First-principles data

crystal	symmetry	theory	result
CoRu3As8	P2/m	DFT (r2SCAN)	total magnetic moment 0.00 μB/formula unit
TiCrAl6	P4/mmm	DFT-PBEsol	magnetic moment per formula unit 1.64 μB